Calculated properties

## BaHfO8P2 in P-3, trigonal
r2SCAN meta-GGA results
remark: without LO-TO splitting
highest Γ-point phonon frequency: 1199 cm-1

## F6TaZn in P312, trigonal
MACE-MPA-0 (machine-learned potential) results
remark: without LO-TO splitting
highest Γ-point phonon frequency: 417 cm-1